According to DFT-r2SCAN, Pb$_{5}$Se$_{4}$Te [#166] has a calculated E$_{g}$ of 0.7 eV.

According to DFT-r2SCAN, LiPdF$_{5}$ [#15] has a calculated E$_{g}$ of 0.6 eV.

At the rev-vdW-DF2 level, In3Au4Sn [Im-3m] shows a calculated E$_{g}$ of 0.0 eV.

At the TM level, Al$_{2}$NP [#8] (-2% [100] uniaxial strain) shows a calculated E$_{g}$ of 0.2 eV.

According to DFT-HSE06, Ba$_{2}$CaCu$_{3}$O$_{6}$ [#123] has a calculated E$_{g}$ of 0.0 eV.

According to DFT-HSE06, KTbTeSe [#160] (remark: 4f levels left out) has a calculated E$_{g}$ of 2.0 eV.

At the DFT-HSE06 level, Ba$_{2}$NiTe$_{2}$F$_{2}$ [#115] shows a calculated E$_{g}$ of 0.0 eV.

At the r2SCAN+rVV10 level, GdIBr [#186] shows a calculated E$_{g}$ of 0.5 eV.

At the DFT-HSE06 level, C20H12F6O4 [P-1] shows a calculated E$_{g}$ of 3.1 eV.

According to DFT-r2SCAN, KPuO$_{3}$Cl [#11] has a calculated E$_{g}$ of 1.4 eV.

According to MS-PBEl, Ni$_{3}$PdGa$_{8}$ [#221] has a calculated E$_{g}$ of 0.0 eV.

At the DFT-HSE06 level, Gd$_{2}$MgCoO$_{6}$ [#148] shows a calculated E$_{g}$ of 2.8 eV.

According to HSEsol+SOC, CaLaIrZn [Amm2] (-1.5% uniaxial strain along [001]) has a calculated E$_{g}$ of 0.0 eV.

According to DFT-HSE06, Fr$_{2}$Al$_{2}$Sb$_{2}$O$_{7}$ [#164] has a calculated E$_{g}$ of 4.8 eV.

According to DFT-HSE06, CrTaC2 [P4/mmm] has a calculated E$_{g}$ of 0.0 eV.

At the DFT-PBEsol level, SnSi$_{3}$Ge$_{4}$ [#156] (at 0.5 gigapascals) shows a calculated E$_{g}$ of 0.0 eV.